{"formula": "TiGaCl6", "sg": "R-3", "xc": "r²SCAN", "unit cell volume (hexagonal axes) [Å³]": 528.3, "number of atoms in the cell": 24}
{"formula": "PdPtSb2Se2", "sg": "Pca2_1", "xc": "r²SCAN+rVV10", "unit cell volume (24 atoms) [Å³]": 515.5}
{"formula": "Co7Ag", "sg": "P-6m2", "xc": "r²SCAN", "unit cell volume [Å³]": 92.04, "number of formula units Z": 1}
{"formula": "Cs6OTeBr2", "sg": "R3", "xc": "r²SCAN+rVV10", "unit cell volume (hexagonal axes, 30 atoms) [Å³]": 1449}